Computed values

DFT-r2SCAN predicts that Al2Zn2Ni3 (R-3m) has an unscreened free-carrier plasma energy ħω_p of 5.85 eV, a lowest bare plasma energy over all polarisations of 5.27 eV, a lowest plasmon excitation energy of 16.51 eV, a localized surface plasmon resonance quality factor −ε1/ε2 at 633 nm of 0.87, a solar-weighted absorptance of an optically thick sample of 35 % and a luminous transmittance T_lum for a 10 nm thin film of 37 %. DFT-r2SCAN predicts that SnGa9Mg2 (P4/mmm) has an unscreened free-carrier plasma energy ħω_p of 8.39 eV, a lowest bare plasma energy over all polarisations of 7.88 eV, a lowest plasmon excitation energy of 13.59 eV, a localized surface plasmon resonance quality factor −ε1/ε2 at 633 nm of 2.4, a solar-weighted absorptance of an optically thick sample of 10 % and a luminous transmittance T_lum for a 10 nm thin film of 9 %.